Simulation summary

Task: estimate the r2SCAN+U result for V(CO<sub>3</sub>)<sub>2</sub> (vanadium(IV) carbonate) (space group P2<sub>1</sub>/c, No. 14).
Answer: electric field gradient (EFG) V<sub>zz</sub> at vanadium nuclei 6.69 ×10²¹ V/m², (V<sub>xx</sub> − V<sub>yy</sub>)/V<sub>zz</sub> at the V site 0.32, absolute value of the nuclear quadrupole coupling constant of vanadium 8.41 MHz, highest-frequency V NQR line 1.78 MHz, electric field gradient (EFG) V<sub>zz</sub> at carbon nuclei 2.62 ×10²¹ V/m² and (V<sub>xx</sub> − V<sub>yy</sub>)/V<sub>zz</sub> at the C site 0.34

Q: What does r2SCAN give for Ag<sub>5</sub>PTe<sub>2</sub>S<sub>4</sub> (space group Amm2, No. 38)?
A: The electric field gradient (EFG) V<sub>zz</sub> at phosphorus nuclei is 0.56 ×10²¹ V/m², the (V<sub>xx</sub> − V<sub>yy</sub>)/V<sub>zz</sub> at the P site is 0.66 and the electric field gradient (EFG) V<sub>zz</sub> at tellurium nuclei is 51.4 ×10²¹ V/m².

Task: estimate the r2SCAN result for La2Mn2Si2C (space group C2/m).
Answer: electric field gradient (EFG) V<sub>zz</sub> at lanthanum nuclei -3.78 ×10²¹ V/m², (V<sub>xx</sub> − V<sub>yy</sub>)/V<sub>zz</sub> at the La site 0.41, absolute value of the nuclear quadrupole coupling constant of lanthanum 18.8 MHz, highest-frequency La NQR line 3.97 MHz, electric field gradient (EFG) V<sub>zz</sub> at manganese nuclei -2.39 ×10²¹ V/m² and (V<sub>xx</sub> − V<sub>yy</sub>)/V<sub>zz</sub> at the Mn site 0.90

Q: What does r2SCAN give for V<sub>2</sub>IrPt<sub>8</sub> (space group C2/m, No. 12)?
A: The electric field gradient (EFG) V<sub>zz</sub> at vanadium nuclei is -1.49 ×10²¹ V/m², the absolute value of the nuclear quadrupole coupling constant of vanadium is 1.87 MHz and the highest-frequency V NQR line is 0.396 MHz.